Simulation summary

Q: What does PBEsol+DMFT give for In1 Ni1 Pd4 [No. 65] (under 1.5 GPa pressure)?
A: The electronic heat capacity coefficient is 27.960 mJ/(mol K²).

Q: What does PBEsol+DMFT give for a Ge1 Mo1 Ru1(11-20) slab [No. 187] (6.3 Å thick layer)?
A: The electronic heat capacity coefficient is 7.944 mJ/(mol K²).

Q: What does PBEsol+DMFT give for Hf1 Ni6 Ta1 [No. 187]?
A: The electronic heat capacity coefficient is 8.512 mJ/(mol K²).

Task: estimate the PBEsol+DMFT result for Al7 Ti1 [No. 225] (-1% biaxial strain parallel to (001)).
Answer: electronic heat capacity coefficient 14.168 mJ/(mol K²)